DFT results

formula; functional; interface energy [J/m²]
α-FeSi₂ deposited on AlGaSb₂(001); DFT (r2SCAN); 1.47
LaRh2 on GaN(10-10); DFT (r2SCAN); 0.97
LaTe deposited on ZnO(0001̄); DFT (r2SCAN); -1.84
NiSb on 4H-SiC(0001); DFT (r2SCAN); 1.55
ZrW₂ deposited on diamond(111); DFT (r2SCAN); 3.26
TiPt₈ deposited on 4H-SiC(0001); DFT (r2SCAN); 0.50
TiSb2 on c-BN(001); DFT (r2SCAN); 3.88
ReSi deposited on CdTe(001); DFT (r2SCAN); 1.61
ScRh₃ deposited on 4H-SiC(0001); DFT (r2SCAN); 0.52
Tm deposited on BAs(001); DFT (r2SCAN); -1.34
Sm deposited on AlN(0001̄); DFT (r2SCAN); 0.23
NiSi2 on Si(111), with segregated Be; DFT (r2SCAN); 0.31
Sm deposited on AlSb(110); DFT (r2SCAN); -1.28
PdSn₄ deposited on InAlP₂(001); DFT (r2SCAN); 0.62
Zr₅Si₃ deposited on ZnTe(110); DFT (r2SCAN); 0.835
Rh deposited on CdS(0001̄); DFT (r2SCAN); 0.89